At the DFT-r2SCAN level, titanium rhenium carbide (Ti$_{3}$Re$_{2}$C$_{4}$) in R$\bar{3}$m shows a magnetic moment of 0.00 μB/formula unit. According to DFT-PBEsol, sodium indium molybdenum fluoride (NaInMoF$_{6}$) in P312 (remark: another spin order may be lower) has a magnetic moment of 2.00 μB/formula unit. According to DFT-r2SCAN, double perovskite Cs2NaSbCl6 in Fm-3m has a magnetic moment of 0.00 μB/formula unit. At the DFT-r2SCAN level, TaVC in P3m1 shows a magnetic moment of 0.00 μB/formula unit. At the DFT-r2SCAN level, cesium potassium rhenium nitride (Cs$_{3}$KRe$_{2}$N$_{6}$) in Cm shows a magnetic moment of 0.00 μB/formula unit. At the DFT-r2SCAN level, intermetallic CePt$_{2}$Sn$_{2}$ in P4/nmm (remark: the magnetic order is undecided) shows a magnetic moment of 0.00 μB/formula unit. At the DFT-r2SCAN level, europium beryllium fluoride (EuBeF$_{4}$) in I4$_{1}$/a (remark: the magnetic order is undecided) shows a magnetic moment of 7.00 μB/formula unit. At the DFT-r2SCAN level, Ti$_{4}$Ge$_{2}$N$_{3}$ in P$\bar{3}$m1 shows a magnetic moment of 0.00 μB/formula unit. According to r2SCAN+U, Cu2NiWO5 in P4/nmm has a magnetic moment of 0.01 μB/formula unit. At the DFT-HSE06 level, Bi2(TeO4)(TeO3)2 in C2/c shows a magnetic moment of 0.00 μB/formula unit. According to DFT-r2SCAN, titanium vanadium carbide (Ti$_{2}$V$_{2}$C$_{3}$) in R$\bar{3}$m has a magnetic moment of 0.00 μB/formula unit. According to DFT-HSE06, gallium tin oxide (Ga$_{2}$SnO$_{4}$) in Ama2 has a magnetic moment of 0.00 μB/formula unit. At the OFR2 level, chromium disilicide in P4/mmm (remark: not the ground state) shows a magnetic moment of 1.73 μB/formula unit. According to DFT-r2SCAN, scandium titanium nitride (ScTi$_{2}$N$_{3}$) in Immm has a magnetic moment of 0.00 μB/formula unit. At the DFT-PBE level, CuMnSb in F-43m (remark: not the ground state) shows a magnetic moment of 4.35 μB/formula unit. At the DFT-r2SCAN level, intermetallic ZrAg$_{2}$Zn in Fm$\bar{3}$m shows a magnetic moment of 0.00 μB/formula unit.